Calculated properties

## melt-quenched amorphous Ge22Se78
r2SCAN+rVV10 results
remark: a learned potential made the glass; its conductivities tend to be high
glass-limit thermal conductivity at 300 K from Cahill's formula: 0.24 W/m-K
Cahill-Pohl minimum thermal conductivity at high temperature: 0.24 W/m-K
longitudinal sound speed cL: 2.03 km s⁻¹
transverse elastic wave velocity: 1.10 km s⁻¹

## amorphous Ge47In19Se34
r2SCAN+rVV10 results
remark: a learned potential made the glass; its conductivities tend to be high
glass-limit thermal conductivity at 300 K from Cahill's formula: 0.44 W/m-K
Cahill-Pohl minimum thermal conductivity at high temperature: 0.46 W/m-K
longitudinal sound speed cL: 3.41 km s⁻¹
transverse elastic wave velocity: 1.86 km s⁻¹

## melt-quenched amorphous Si0.95Zr0.05O0.068N1.288
r2SCAN+rVV10 results
remark: a learned potential made the glass
glass-limit thermal conductivity at 300 K from Cahill's formula: 1.5 W/m-K
Cahill-Pohl minimum thermal conductivity at high temperature: 2.3 W/m-K
longitudinal sound speed cL: 9.48 km s⁻¹
transverse elastic wave velocity: 5.45 km s⁻¹

## amorphous Zn61In33W6 oxide
r2SCAN+rVV10 results
remark: a learned potential made the glass
glass-limit thermal conductivity at 300 K from Cahill's formula: 0.89 W/m-K
Cahill-Pohl minimum thermal conductivity at high temperature: 0.98 W/m-K
longitudinal sound speed cL: 4.86 km s⁻¹
transverse elastic wave velocity: 2.38 km s⁻¹

## amorphous C38H33Si29 at 2.379 g/cm³
r2SCAN+rVV10 results
remark: a learned potential made the glass
glass-limit thermal conductivity at 300 K from Cahill's formula: 1.7 W/m-K
Cahill-Pohl minimum thermal conductivity at high temperature: 2.7 W/m-K
longitudinal sound speed cL: 9.55 km s⁻¹
transverse elastic wave velocity: 5.73 km s⁻¹

## melt-quenched amorphous Ge31As11Sb16Se42
r2SCAN+rVV10 results
remark: a learned potential made the glass; its conductivities tend to be high
glass-limit thermal conductivity at 300 K from Cahill's formula: 0.33 W/m-K
Cahill-Pohl minimum thermal conductivity at high temperature: 0.34 W/m-K
longitudinal sound speed cL: 2.65 km s⁻¹
transverse elastic wave velocity: 1.49 km s⁻¹

## melt-quenched amorphous Ge32Sb26Te28Se14
r2SCAN+rVV10 results
remark: a learned potential made the glass; its conductivities tend to be high
glass-limit thermal conductivity at 300 K from Cahill's formula: 0.30 W/m-K
Cahill-Pohl minimum thermal conductivity at high temperature: 0.31 W/m-K
longitudinal sound speed cL: 2.57 km s⁻¹
transverse elastic wave velocity: 1.42 km s⁻¹

## melt-quenched amorphous Ga7Sb17Se76
r2SCAN+rVV10 results
remark: a learned potential made the glass; its conductivities tend to be high
glass-limit thermal conductivity at 300 K from Cahill's formula: 0.26 W/m-K
Cahill-Pohl minimum thermal conductivity at high temperature: 0.27 W/m-K
longitudinal sound speed cL: 2.21 km s⁻¹
transverse elastic wave velocity: 1.18 km s⁻¹

## melt-quenched amorphous Al0.5Hf0.39Sc0.11O0.727N0.645
r2SCAN+rVV10 results
remark: a learned potential made the glass
glass-limit thermal conductivity at 300 K from Cahill's formula: 1.1 W/m-K
Cahill-Pohl minimum thermal conductivity at high temperature: 1.3 W/m-K
longitudinal sound speed cL: 5.79 km s⁻¹
transverse elastic wave velocity: 3.09 km s⁻¹

## amorphous Hf93La7 oxynitride with 35% N
r2SCAN+rVV10 results
remark: a learned potential made the glass
glass-limit thermal conductivity at 300 K from Cahill's formula: 0.89 W/m-K
Cahill-Pohl minimum thermal conductivity at high temperature: 0.99 W/m-K
longitudinal sound speed cL: 4.86 km s⁻¹
transverse elastic wave velocity: 2.47 km s⁻¹

## melt-quenched amorphous Ge22S78
r2SCAN+rVV10 results
remark: a learned potential made the glass; its conductivities tend to be high
glass-limit thermal conductivity at 300 K from Cahill's formula: 0.29 W/m-K
Cahill-Pohl minimum thermal conductivity at high temperature: 0.30 W/m-K
longitudinal sound speed cL: 2.36 km s⁻¹
transverse elastic wave velocity: 1.29 km s⁻¹

## melt-quenched amorphous Si62N7O7H24 (ρ = 2.115 g/cm³)
r2SCAN+rVV10 results
remark: a learned potential made the glass; the alloy has partly unmixed
glass-limit thermal conductivity at 300 K from Cahill's formula: 1.1 W/m-K
Cahill-Pohl minimum thermal conductivity at high temperature: 1.3 W/m-K
longitudinal sound speed cL: 6.61 km s⁻¹
transverse elastic wave velocity: 3.84 km s⁻¹

## amorphous Sn50Ge30Zn20 oxide
r2SCAN+rVV10 results
remark: a learned potential made the glass
glass-limit thermal conductivity at 300 K from Cahill's formula: 0.96 W/m-K
Cahill-Pohl minimum thermal conductivity at high temperature: 1.1 W/m-K
longitudinal sound speed cL: 5.02 km s⁻¹
transverse elastic wave velocity: 2.70 km s⁻¹

## melt-quenched amorphous Ge23Si5Te62Se10
r2SCAN+rVV10 results
remark: a learned potential made the glass; its conductivities tend to be high
glass-limit thermal conductivity at 300 K from Cahill's formula: 0.24 W/m-K
Cahill-Pohl minimum thermal conductivity at high temperature: 0.25 W/m-K
longitudinal sound speed cL: 2.19 km s⁻¹
transverse elastic wave velocity: 1.22 km s⁻¹

## amorphous B60Si40 at 2.282 g/cm³
r2SCAN+rVV10 results
remark: a learned potential made the glass
glass-limit thermal conductivity at 300 K from Cahill's formula: 1.4 W/m-K
Cahill-Pohl minimum thermal conductivity at high temperature: 2.0 W/m-K
longitudinal sound speed cL: 9.18 km s⁻¹
transverse elastic wave velocity: 5.50 km s⁻¹

## melt-quenched amorphous Ge20Te58S22
r2SCAN+rVV10 results
remark: a learned potential made the glass; its conductivities tend to be high
glass-limit thermal conductivity at 300 K from Cahill's formula: 0.26 W/m-K
Cahill-Pohl minimum thermal conductivity at high temperature: 0.26 W/m-K
longitudinal sound speed cL: 2.30 km s⁻¹
transverse elastic wave velocity: 1.28 km s⁻¹

## melt-quenched amorphous (SnO2)0.734(In2O3)0.152(Ga2O3)0.114
r2SCAN+rVV10 results
remark: a learned potential made the glass
glass-limit thermal conductivity at 300 K from Cahill's formula: 0.94 W/m-K
Cahill-Pohl minimum thermal conductivity at high temperature: 1.1 W/m-K
longitudinal sound speed cL: 5.10 km s⁻¹
transverse elastic wave velocity: 2.63 km s⁻¹

## melt-quenched amorphous 68.4SiO2·23Al2O3·8.6B2O3
r2SCAN+rVV10 results
remark: a learned potential made the glass
glass-limit thermal conductivity at 300 K from Cahill's formula: 1.1 W/m-K
Cahill-Pohl minimum thermal conductivity at high temperature: 1.3 W/m-K
longitudinal sound speed cL: 6.25 km s⁻¹
transverse elastic wave velocity: 3.57 km s⁻¹

## amorphous Ge15Te78Se7
r2SCAN+rVV10 results
remark: a learned potential made the glass; its conductivities tend to be high
glass-limit thermal conductivity at 300 K from Cahill's formula: 0.23 W/m-K
Cahill-Pohl minimum thermal conductivity at high temperature: 0.23 W/m-K
longitudinal sound speed cL: 2.18 km s⁻¹
transverse elastic wave velocity: 1.18 km s⁻¹

## melt-quenched amorphous Sb40Te10S50 (at.%)
r2SCAN+rVV10 results
remark: a learned potential made the glass; its conductivities tend to be high
glass-limit thermal conductivity at 300 K from Cahill's formula: 0.30 W/m-K
Cahill-Pohl minimum thermal conductivity at high temperature: 0.31 W/m-K
longitudinal sound speed cL: 2.50 km s⁻¹
transverse elastic wave velocity: 1.36 km s⁻¹

## melt-quenched amorphous (In2O3)0.399(ZnO)0.601
r2SCAN+rVV10 results
remark: a learned potential made the glass
glass-limit thermal conductivity at 300 K from Cahill's formula: 0.88 W/m-K
Cahill-Pohl minimum thermal conductivity at high temperature: 0.98 W/m-K
longitudinal sound speed cL: 4.91 km s⁻¹
transverse elastic wave velocity: 2.40 km s⁻¹

## amorphous Sb54Ge7Te25Se14
r2SCAN+rVV10 results
remark: a learned potential made the glass; its conductivities tend to be high
glass-limit thermal conductivity at 300 K from Cahill's formula: 0.27 W/m-K
Cahill-Pohl minimum thermal conductivity at high temperature: 0.27 W/m-K
longitudinal sound speed cL: 2.38 km s⁻¹
transverse elastic wave velocity: 1.27 km s⁻¹

## melt-quenched amorphous Zr0.67Al0.33O0.752N0.722
r2SCAN+rVV10 results
remark: a learned potential made the glass
glass-limit thermal conductivity at 300 K from Cahill's formula: 1.2 W/m-K
Cahill-Pohl minimum thermal conductivity at high temperature: 1.4 W/m-K
longitudinal sound speed cL: 6.57 km s⁻¹
transverse elastic wave velocity: 3.51 km s⁻¹

## melt-quenched amorphous 66.7TiO2·18.9Ta2O5·6.9Nb2O5·7.5SiO2
r2SCAN+rVV10 results
remark: a learned potential made the glass
glass-limit thermal conductivity at 300 K from Cahill's formula: 0.97 W/m-K
Cahill-Pohl minimum thermal conductivity at high temperature: 1.1 W/m-K
longitudinal sound speed cL: 5.05 km s⁻¹
transverse elastic wave velocity: 2.69 km s⁻¹

## melt-quenched amorphous 64.4HfO2·13Al2O3·22.6MgO
r2SCAN+rVV10 results
remark: a learned potential made the glass
glass-limit thermal conductivity at 300 K from Cahill's formula: 1.0 W/m-K
Cahill-Pohl minimum thermal conductivity at high temperature: 1.2 W/m-K
longitudinal sound speed cL: 5.36 km s⁻¹
transverse elastic wave velocity: 2.84 km s⁻¹

## melt-quenched amorphous (HfO2)0.883(Al2O3)0.084(La2O3)0.034
r2SCAN+rVV10 results
remark: a learned potential made the glass
glass-limit thermal conductivity at 300 K from Cahill's formula: 0.92 W/m-K
Cahill-Pohl minimum thermal conductivity at high temperature: 1.0 W/m-K
longitudinal sound speed cL: 4.78 km s⁻¹
transverse elastic wave velocity: 2.49 km s⁻¹

## melt-quenched amorphous Hf0.65Zr0.35O1.021N0.653
r2SCAN+rVV10 results
remark: a learned potential made the glass
glass-limit thermal conductivity at 300 K from Cahill's formula: 0.96 W/m-K
Cahill-Pohl minimum thermal conductivity at high temperature: 1.1 W/m-K
longitudinal sound speed cL: 5.21 km s⁻¹
transverse elastic wave velocity: 2.71 km s⁻¹

## melt-quenched amorphous (Ta2O5)0.667(HfO2)0.217(SiO2)0.117
r2SCAN+rVV10 results
remark: a learned potential made the glass
glass-limit thermal conductivity at 300 K from Cahill's formula: 0.76 W/m-K
Cahill-Pohl minimum thermal conductivity at high temperature: 0.81 W/m-K
longitudinal sound speed cL: 4.00 km s⁻¹
transverse elastic wave velocity: 2.17 km s⁻¹

## melt-quenched amorphous Si63C10N27 (at.%, ρ = 2.537 g/cm³)
r2SCAN+rVV10 results
remark: a learned potential made the glass
glass-limit thermal conductivity at 300 K from Cahill's formula: 1.3 W/m-K
Cahill-Pohl minimum thermal conductivity at high temperature: 1.7 W/m-K
longitudinal sound speed cL: 8.42 km s⁻¹
transverse elastic wave velocity: 5.03 km s⁻¹

## melt-quenched amorphous (SiO2)0.9(BaO)0.1
r2SCAN+rVV10 results
remark: a learned potential made the glass
glass-limit thermal conductivity at 300 K from Cahill's formula: 0.92 W/m-K
Cahill-Pohl minimum thermal conductivity at high temperature: 1.0 W/m-K
longitudinal sound speed cL: 5.08 km s⁻¹
transverse elastic wave velocity: 3.01 km s⁻¹

## melt-quenched amorphous C72H28 (at.%, ρ = 2.044 g/cm³)
r2SCAN+rVV10 results
remark: a learned potential made the glass
glass-limit thermal conductivity at 300 K from Cahill's formula: 1.9 W/m-K
Cahill-Pohl minimum thermal conductivity at high temperature: 3.4 W/m-K
longitudinal sound speed cL: 10.7 km s⁻¹
transverse elastic wave velocity: 6.01 km s⁻¹

## melt-quenched amorphous 50.4Al2O3·24.1SiO2·18BaO·7.5SrO
r2SCAN+rVV10 results
remark: a learned potential made the glass
glass-limit thermal conductivity at 300 K from Cahill's formula: 1.1 W/m-K
Cahill-Pohl minimum thermal conductivity at high temperature: 1.3 W/m-K
longitudinal sound speed cL: 5.97 km s⁻¹
transverse elastic wave velocity: 3.35 km s⁻¹